Computed values

spinel MgTi2S4
functional: r2SCAN
remark: the magnetic order is undecided
magnetic moment: 0.29 μB per atom

InSb (C2/m)
functional: r2SCAN
magnetic moment: 0.00 μB per atom

NaPt2Se3 (R-3m)
functional: r2SCAN+rVV10
magnetic moment: 0.00 μB per atom

LiHCl2 (R-3m)
functional: vdW-DF-cx
magnetic moment: 0.00 μB per atom

CaRhH3 (P63/mmc)
functional: r2SCAN
magnetic moment: 0.00 μB per atom

CsSnF3 (Cmcm)
functional: r2SCAN+rVV10
magnetic moment: 0.00 μB per atom

Rh2TlSi (Pmmn)
functional: r2SCAN
magnetic moment: 0.00 μB per atom

LiFe(AsO4)F (P-1)
functional: r2SCAN+U
magnetic moment: 0.00 μB per atom